Crystal	Space group	Case	Functional	Electron work function [eV]
Rh<sub>2</sub>IrGa<sub>3</sub> (100)	P4/mmm	terminated by half a plane of Ga, with Rh<sub>2</sub>Ir beneath	r2SCAN meta-GGA	4.41